Calculated properties

Crystal & Space group & Case & Functional & Result \\
\hline
Ir₂NpSi₂ & P4/nmm & 237Np Mössbauer parameters & DFT (r2SCAN) & Np isomer shift relative to NpAl₂ 13 mm/s \\
NpO₅I & Pna2₁ & 237Np Mössbauer parameters & DFT (r2SCAN) & Np isomer shift relative to NpAl₂ -24 mm/s \\
NpNa₂KO₅ & Immm & 237Np Mössbauer parameters & DFT (r2SCAN) & Np isomer shift relative to NpAl₂ -83 mm/s; Np quadrupole coupling constant -108.25 mm/s; electric field gradient (EFG) V_zz at neptunium nuclei -55.3 ×10²¹ V/m²; η_Q(Np) 0.00 \\